Calculated properties

Fe6Si (space group R-3m), spins ferromagnetic
functional: rSCAN
remark: doubtful: it includes the strain energy of another functional's geometry
E_form: -0.14 eV per atom

La-Cd-Tl compound LaCdTl (space group P63/mmc, #194)
functional: DFT (r2SCAN)
E_form: -0.47 eV per atom

gadolinium dicarbide (GdC2) (space group I4/mmm, #139)
functional: hybrid DFT (HSE06)
E_form: -0.18 eV per atom
experimental value: formation enthalpy = -25 kcal/mol, or -0.361 eV/atom (298 K)

Mn-Ru-Bi compound MnRuBi4 (space group P2/m, #10)
functional: MACE-MPA-0 (machine-learned potential)
remark: not the ground state
E_form: 0.12 eV per atom

Mg-Rh-Ir-In compound Mg3RhIr2In3 (space group P-62m, #189)
functional: DFT (r2SCAN)
E_form: -0.36 eV per atom

radium magnesium antimonide RaMg2Sb2 (space group P-3m1, #164)
functional: r2SCAN+rVV10
E_form: -0.90 eV per atom

Sn2CSi (space group R3m, #160)
functional: DFT (PBEsol)
E_form: 0.50 eV per atom

Zr-Cu-Zn compound ZrCu2Zn20 (space group Fd-3m, #227)
functional: DFT (r2SCAN)
E_form: -0.13 eV per atom

Mg2SiSe4 (space group Fd-3m, #227)
functional: DFT-LDA
E_form: -0.82 eV per atom

Pt3Zn2Ga (space group P-3m1)
functional: DFT (r2SCAN)
E_form: -0.57 eV per atom

Sr-Rh-Ga-Sn compound SrRh2GaSn (space group P4/nmm, #129)
functional: DFT (r2SCAN)
E_form: -0.71 eV per atom

hafnium zirconium silicide HfZr7Si8 (space group Cm, #8)
functional: DFT (r2SCAN)
E_form: -0.97 eV per atom